DFT results

Q: What does LDA give for Ni2CuGa [P4/mmm, No. 123] (on the lattice of Ni2CuSn) (remark: doubtful)?
A: The mean Fermi velocity is 3.190 10⁵ m/s.

Task: estimate the GGA-PBEsol result for MgZnGa [I4mm, No. 107] (remark: doubtful).
Answer: mean Fermi velocity 11.50 10⁵ m/s

Q: What does r²SCAN give for L12 Ni3Ge [Pm-3m, No. 221] (-4.5% biaxial strain in the (111) plane)?
A: The mean Fermi velocity is 1.744 10⁵ m/s, the energy relative to the unstrained cell is 69.12 meV/atom and the mean in-plane stress, positive in tension is -24.68 GPa.

Q: What does LDA give for InBi2 [P6/mmm, No. 191] (+0.8% uniaxial strain along [1-100]) (remark: doubtful)?
A: The mean Fermi velocity is 10.20 10⁵ m/s.